Crystal, Symmetry, Functional, Unit cell volume [Å³], Number of formula units Z
CuAl, "Fd-3m, #227", PET-MAD-S 1.6 (machine-learned potential), 427.1, 16